Calculated properties

Ni5Cu3In4 [No. 10], germanium dopant on an indium site (next to 3 Cu and 7 Ni), 1/8 substitution
functional: r²SCAN-L
substitution energy: -0.56 eV

Mg7Sb [No. 225], lithium dopant on a magnesium site (next to 12 Mg), 1/28 substitution
functional: DFT (r2SCAN)
substitution energy: 0.08 eV